Simulation summary

Crystal, Space group, Theory, Result
C12H14Cl6N2Pu, P-1, r2SCAN+rVV10, Pu spin moment magnitude (with SOC) 3.66 μ_B; net spin magnetic moment including spin–orbit interaction 3.86 μB per formula unit
Pb2NiPaS5, Cmc21, r2SCAN, Ni spin moment magnitude (with SOC) 0.82 μ_B